Crystal  Space group  Case  Method  Result
HfTa<sub>2</sub>W<sub>3</sub>  #35  -  PET-OMAD-S (machine-learned potential)  lowest optical phonon at the zone centre (negative if imaginary) 28.94 cm⁻¹
Sr<sub>2</sub>MgAsP  #36  free carriers (electrons)  HSE06+SOC  Seebeck coefficient at 300 K (doping 1e+18 per cm³) -402 μV/K; Seebeck coefficient at 300 K (doping 1e+19 per cm³) -212 μV/K; Seebeck coefficient at 300 K (doping 1e+20 per cm³) -77 μV/K; Seebeck coefficient at 300 K (doping 1e+21 per cm³) -32 μV/K
Cs<sub>2</sub>Li<sub>2</sub>CoO<sub>4</sub>  #2  -  r²SCAN+U  mean field temperature 21 K; Curie Weiss temperature -23 K; magnon bandwidth 2.6 meV; fastest magnon speed 1.4 km/s; slowest magnon speed 0.08 km/s
Zr<sub>2</sub>N<sub>2</sub>Se  #164  -  r²SCAN shifted to the HSE06 gap  refractive index at long wavelengths 2.93; electronic permittivity 8.61; refractive index at 589 nm 3.16; birefringence at long wavelengths 0.073; birefringence at 589 nm 0.070; onset of direct absorption at 1 per μm 2.82 eV